Computed values

| Crystal | Space group | Functional | Calculated direct band gap [eV] |
|---|---|---|---|
| corundum-type Ti2O3 | R-3c | hybrid DFT (HSE06) | 0.50 |